Q: What does PET-OMAD, anharmonic (SCPH), at 300 K, on a structure that the potential relaxed and DFT didn't give for HgY2S4 (Fd-3m) (temperature: 300)?
A: The SCPH atomic volume at 300 K using a machine learning interatomic potential is 24.90 Å³ per atom and the vibrational entropy at 300 K by SCPH in a learned potential is 236.6 J/(mol K).

Task: estimate the PET-MAD, anharmonic (SCPH), at 300 K, on a structure that the potential relaxed and DFT didn't result for Ni2P3S (P-1) (temperature: 300).
Answer: SCPH atomic volume at 300 K using a machine learning interatomic potential 15.46 Å³ per atom and vibrational entropy at 300 K by SCPH in a learned potential 130.2 J/(mol K)